{"compound": "ZrNb3N4", "space_group": "Pm-3m", "method": "r2SCAN", "conventional cell volume [Å³]": 88.40, "number of atoms in the cell": 8}
{"compound": "BaIrPtO6", "space_group": "P312", "method": "SevenNet-0 (machine-learned potential)", "unit cell volume [Å³]": 141.0, "number of formula units Z": 1}
{"compound": "ScAsSe", "space_group": "Pnma", "method": "r2SCAN", "unit cell volume [Å³]": 237.6, "number of formula units Z": 4}
{"compound": "ZrSb2O6F2", "space_group": "P-3m1", "method": "rVV10", "cell volume V (Z = 1) [Å³]": 165.8, "volume per atom [Å³]": 15.07}
{"compound": "TaVFe", "space_group": "Imma", "method": "HSE06", "unit-cell volume [Å³]": 162.1, "number of atoms in the cell": 12, "volume per atom [Å³]": 13.51}
{"compound": "CaMg4Se4S", "space_group": "I4/m", "method": "r2SCAN+rVV10", "unit cell volume [Å³]": 417.2, "number of atoms in the cell": 20}
{"compound": "Ti5Ni15B", "space_group": "P4/mmm", "method": "PBE", "cell volume V [Å³]": 244.2, "number of atoms in the cell": 21}
{"compound": "Co4B6O13", "space_group": "I-43m", "method": "r2SCAN+U", "unit cell volume [Å³]": 420.0, "number of formula units Z": 2, "volume per atom [Å³]": 9.130}
{"compound": "ordered AlAs0.5Sb0.5", "space_group": "P-4m2", "method": "PBE+D3", "cell volume V (4 atoms) [Å³]": 105.6}
{"compound": "ordered Al0.625Ga0.375P0.125As0.875", "space_group": "Cm", "method": "GFN1-xTB (tight binding)", "unit cell volume [Å³]": 716.0, "number of atoms in the cell": 32, "volume per atom [Å³]": 22.38}
{"compound": "La6(NH2)2As5", "space_group": "C2/m", "method": "r2SCAN+D4", "unit cell volume [Å³]": 750.4, "number of atoms in the cell": 34}
{"compound": "cubic diamond (carbon)", "method": "r2SCAN", "unit cell volume (8 atoms) [Å³]": 45.24}
{"compound": "Pb2NbSnO6", "space_group": "P4/mmm", "method": "MACE-MPA-0 (machine-learned potential)", "unit-cell volume [Å³]": 140.3, "number of atoms in the cell": 10, "volume per atom [Å³]": 14.03}
{"compound": "ordered W0.25Mo0.75N", "space_group": "C2/m", "method": "r2SCAN", "unit cell volume (16 atoms) [Å³]": 160.1}
{"compound": "ReCoGe", "space_group": "P63/mmc", "method": "PET-OMat-S (machine-learned potential)", "unit cell volume (6 atoms) [Å³]": 79.25, "volume per atom [Å³]": 13.21}
{"compound": "Fe2PtPdNi2", "space_group": "P4/mmm", "method": "r2SCAN", "unit cell volume [Å³]": 76.40, "number of formula units Z": 1}